- Nb2MnPd9 (space group P4/mmm, no. 123): r²SCAN formation energy relative to the convex hull 22 meV per atom, cohesive energy (E_coh) 4.84 eV per atom, D(E_F) 0.24 per eV per atom, bare Sommerfeld coefficient 6.7 mJ/(mol K²), crystal density 10.92 g/cm^3